First-principles data

Compound & Symmetry & Theory & Result \\
\hline
BaPt2Si2 & Fddd & r2SCAN & resistivity times mean free path along worst axis 24.0 ×10⁻¹⁶ Ω m² \\
Ti-Rh-Pd compound Ti$_{11}$Rh$_4$Pd$_9$ & Cmmm, #65 & r2SCAN & resistivity times mean free path along worst axis 32.2 ×10⁻¹⁶ Ω m² \\
Pd4Au3Pb & I4/mmm & r2SCAN & resistivity times mean free path along worst axis 13.7 ×10⁻¹⁶ Ω m² \\
Ba2SrZn3 & P4/mmm & r2SCAN & resistivity times mean free path along worst axis 21.2 ×10⁻¹⁶ Ω m² \\
Mo-Mn-Fe compound MoMnFe & Imma, #74 & r2SCAN & resistivity times mean free path along worst axis 14.2 ×10⁻¹⁶ Ω m²; spin polarisation of current 26 % \\
La-Rh-Cu compound La$_3$Rh$_2$Cu$_4$ & C2/m, #12 & r2SCAN & resistivity times mean free path along worst axis 34.3 ×10⁻¹⁶ Ω m² \\
Ba-Pd-Pt compound Ba$_3$Pd$_8$Pt & R-3m, #166 & r2SCAN & resistivity times mean free path along worst axis 56.0 ×10⁻¹⁶ Ω m² \\
La-Rh-Bi compound LaRh$_3$Bi & Imma, #74 & r2SCAN & resistivity times mean free path along worst axis 24.7 ×10⁻¹⁶ Ω m² \\
SrCaAuAl & Amm2 & r2SCAN & resistivity times mean free path along worst axis 33.7 ×10⁻¹⁶ Ω m² \\
barium silver germanide (BaAgGe$_2$) & Cmcm, #63 & r2SCAN & resistivity times mean free path along worst axis 50.7 ×10⁻¹⁶ Ω m² \\
Co-Rh compound CoRh$_2$ & P4/nmm, #129 & r2SCAN & resistivity times mean free path along worst axis 10.4 ×10⁻¹⁶ Ω m²; spin polarisation of current 3 % \\
La-Ru-Cu compound La$_4$RuCu & C2/c, #15 & r2SCAN & resistivity times mean free path along worst axis 25.9 ×10⁻¹⁶ Ω m² \\
RhIr2Pt & P4mm & r2SCAN & resistivity times mean free path along worst axis 6.90 ×10⁻¹⁶ Ω m² \\
Ti-Ta-Cr compound TiTa$_3$Cr$_8$ & P3m1, #156 & r2SCAN & resistivity times mean free path along worst axis 17.3 ×10⁻¹⁶ Ω m² \\
Zr-Cu compound ZrCu & Cm, #8 & r2SCAN & resistivity times mean free path along worst axis 23.1 ×10⁻¹⁶ Ω m²; spin polarisation of current 0.0 % \\
manganese titanium selenide (Mn$_2$TiSe$_6$) & C2/m, #12 & r2SCAN+rVV10 & resistivity times mean free path along worst axis 972 ×10⁻¹⁶ Ω m² \\
LuPtP & P-6m2 & r2SCAN & resistivity times mean free path along worst axis 17.7 ×10⁻¹⁶ Ω m² \\
Mg-Pt compound MgPt & P4/mmm, #123 & r2SCAN & resistivity times mean free path along worst axis 13.6 ×10⁻¹⁶ Ω m² \\
V-Pt-Sn compound VPt$_6$Sn & P4/mmm, #123 & r2SCAN & resistivity times mean free path along worst axis 37.8 ×10⁻¹⁶ Ω m² \\
SrNiPdAs2 & I-4m2 & r2SCAN & resistivity times mean free path along worst axis 16.0 ×10⁻¹⁶ Ω m² \\
La-Pt-Ga compound La$_3$Pt$_2$Ga$_9$ & Immm, #71 & r2SCAN & resistivity times mean free path along worst axis 37.1 ×10⁻¹⁶ Ω m² \\
ordered Hf$_{0.5}$ZrTi$_{0.5}$Cu & P4mm, #99 & r2SCAN & resistivity times mean free path along worst axis 29.4 ×10⁻¹⁶ Ω m² \\
La-Ag-Au compound La$_5$Ag$_2$Au$_5$ & C2/m, #12 & r2SCAN & resistivity times mean free path along worst axis 36.5 ×10⁻¹⁶ Ω m² \\
Zr-Pt-Zn compound Zr$_2$Pt$_2$Zn$_{15}$ & R-3m, #166 & r2SCAN & resistivity times mean free path along worst axis 24.4 ×10⁻¹⁶ Ω m² \\
strontium palladium silicide (SrPd$_4$Si$_2$) & P4$_2$/mnm, #136 & r2SCAN & resistivity times mean free path along worst axis 15.4 ×10⁻¹⁶ Ω m² \\
Mg-Ga-Al compound Mg$_{16}$GaAl$_{12}$ & R3m, #160 & r2SCAN & resistivity times mean free path along worst axis 23.4 ×10⁻¹⁶ Ω m² \\
dysprosium osmium boride (DyOsB$_2$) & Pnma, #62 & r2SCAN & resistivity times mean free path along worst axis 37.3 ×10⁻¹⁶ Ω m² \\
La-Rh-Ga-Sn compound La$_2$Rh$_4$Ga$_3$Sn & P-4m2, #115 & r2SCAN & resistivity times mean free path along worst axis 37.3 ×10⁻¹⁶ Ω m² \\
scandium cobalt silicide (Sc$_2$CoSi) & Amm2, #38 & r2SCAN & resistivity times mean free path along worst axis 74.4 ×10⁻¹⁶ Ω m² \\
Ga-Al compound Ga$_6$Al & P4/mmm, #123 & r2SCAN & resistivity times mean free path along worst axis 9.28 ×10⁻¹⁶ Ω m² \\
BaSr2Ag6 & P6/mmm & r2SCAN & resistivity times mean free path along worst axis 27.5 ×10⁻¹⁶ Ω m² \\
Ta-V-Pt compound TaV$_2$Pt & Ama2, #40 & r2SCAN & resistivity times mean free path along worst axis 22.4 ×10⁻¹⁶ Ω m² \\